formula, symmetry, system, method, remark, result
Tl4V2O7 (thallium pyrovanadate), P-3m1, n-type carriers, HSE06+SOC, -, thermopower S with 1e+18 carriers/cm³ at 600 K -619 uV/K; thermopower S with 1e+19 carriers/cm³ at 600 K -421 uV/K; thermopower S with 1e+20 carriers/cm³ at 600 K -226 uV/K; thermopower S with 1e+21 carriers/cm³ at 600 K -85 uV/K
As4CdGe2Zn, I-4, n-type carriers, HSE06+SOC, -, thermopower S with 1e+18 carriers/cm³ at 600 K -220 uV/K; thermopower S with 1e+19 carriers/cm³ at 600 K -92 uV/K
AsRhSe, P213, p-type carriers, HSE06+SOC, -, thermopower S with 1e+18 carriers/cm³ at 600 K 662 uV/K; thermopower S with 1e+19 carriers/cm³ at 600 K 464 uV/K; thermopower S with 1e+20 carriers/cm³ at 600 K 270 uV/K; thermopower S with 1e+21 carriers/cm³ at 600 K 102 uV/K
BaLaAuTe3, Cmcm, holes, r²SCAN+SOC, "The undoped crystal's own electrons and holes change the coefficient by 10 μV/K or more up to 10¹⁸ per cm³ at 900 K, and the second set's often at heavier doping and lower temperature too. Those values hang on the gap, and on giving electrons and holes the same relaxation time. r2SCAN usually makes a gap too narrow. HSE06 gives these bands a gap of 1.17 eV", thermopower S with 1e+18 carriers/cm³ at 600 K 519 uV/K; thermopower S with 1e+19 carriers/cm³ at 600 K 326 uV/K; thermopower S with 1e+20 carriers/cm³ at 600 K 165 uV/K; thermopower S with 1e+21 carriers/cm³ at 600 K 52 uV/K
La5PPb3, P63/mcm, p-type carriers, r²SCAN+SOC, "The undoped crystal's own electrons and holes change the coefficient by 10 μV/K or more up to 10²⁰ per cm³ at 300 K, up to 10²¹ at 600 K and up to 10²¹ at 900 K, and the second set's often at heavier doping and lower temperature too. Those values, of which some even have their sign reversed, hang on the gap, and on giving electrons and holes the same relaxation time. r2SCAN can close a real gap. HSE06 gives these bands no gap", thermopower S with 1e+18 carriers/cm³ at 600 K -31 uV/K; thermopower S with 1e+19 carriers/cm³ at 600 K -29 uV/K; thermopower S with 1e+20 carriers/cm³ at 600 K -8 uV/K; thermopower S with 1e+21 carriers/cm³ at 600 K 55 uV/K
Bi2O6Sr, P-31m, n-type carriers, HSE06+SOC, -, thermopower S with 1e+18 carriers/cm³ at 600 K -473 uV/K; thermopower S with 1e+19 carriers/cm³ at 600 K -278 uV/K; thermopower S with 1e+20 carriers/cm³ at 600 K -111 uV/K
tetragonal Cl5CsPb2, -, p-type carriers, r²SCAN+SOC, -, thermopower S with 1e+18 carriers/cm³ at 600 K 796 uV/K; thermopower S with 1e+19 carriers/cm³ at 600 K 598 uV/K; thermopower S with 1e+20 carriers/cm³ at 600 K 399 uV/K; thermopower S with 1e+21 carriers/cm³ at 600 K 196 uV/K
SrBiO2I, Cmcm, electrons, HSE06+SOC, -, thermopower S with 1e+18 carriers/cm³ at 600 K -642 uV/K; thermopower S with 1e+19 carriers/cm³ at 600 K -444 uV/K; thermopower S with 1e+20 carriers/cm³ at 600 K -246 uV/K; thermopower S with 1e+21 carriers/cm³ at 600 K -69 uV/K
Cd5ZnO6, C2/m, holes, HSE06+SOC, -, thermopower S with 1e+18 carriers/cm³ at 600 K 821 uV/K; thermopower S with 1e+19 carriers/cm³ at 600 K 623 uV/K; thermopower S with 1e+20 carriers/cm³ at 600 K 425 uV/K; thermopower S with 1e+21 carriers/cm³ at 600 K 230 uV/K
BaBiO5V, P-1, n-type carriers, HSE06+SOC, -, thermopower S with 1e+18 carriers/cm³ at 600 K -730 uV/K; thermopower S with 1e+19 carriers/cm³ at 600 K -532 uV/K; thermopower S with 1e+20 carriers/cm³ at 600 K -334 uV/K; thermopower S with 1e+21 carriers/cm³ at 600 K -140 uV/K
anti-K2NiF4-type Bi2Ca4O, -, p-type carriers, HSE06+SOC, -, thermopower S with 1e+18 carriers/cm³ at 600 K 474 uV/K; thermopower S with 1e+19 carriers/cm³ at 600 K 280 uV/K; thermopower S with 1e+20 carriers/cm³ at 600 K 115 uV/K
SbSe, Imm2, p-type carriers, r²SCAN+SOC, "The undoped crystal's own electrons and holes change the coefficient by 10 μV/K or more up to 10²⁰ per cm³ at 300 K, up to 10²⁰ at 600 K and up to 10²⁰ at 900 K, and the second set's often at heavier doping and lower temperature too. Those values, of which some even have their sign reversed, hang on the overlap, and on giving electrons and holes the same relaxation time. r2SCAN can close a real gap. HSE06 gives these bands a gap of 0.02 eV", thermopower S with 1e+18 carriers/cm³ at 600 K 5 uV/K; thermopower S with 1e+19 carriers/cm³ at 600 K 22 uV/K; thermopower S with 1e+20 carriers/cm³ at 600 K 122 uV/K; thermopower S with 1e+21 carriers/cm³ at 600 K 77 uV/K